DFT results

tetragonal K₂HgO₂ (001)/monoclinic Ta₂O₅ (110) interface, fit 2
functional: r²SCAN+rVV10
work of separation: 1.33 J/m²
shortest distance across: 1.92 Å
interface dipole: -3.57 eV